{"formula": "Zr5CuBi3(21-30) surface", "sg": "P63/mcm, no. 193", "xc": "r2SCAN", "E_vac − EF [eV]": 3.92}
{"formula": "K3Bi2(AsO4)3", "sg": "C2/c, no. 15", "xc": "r2SCAN", "E_form [eV per atom]": -1.67}
{"formula": "NaTiO(PO4)", "sg": "Pna21", "xc": "r2SCAN", "theoretical band gap Eg [eV]": 3.73}
{"formula": "In2Te", "sg": "C2/m", "xc": "PBEsol", "volume per atom [Å^3/atom]": 29.5}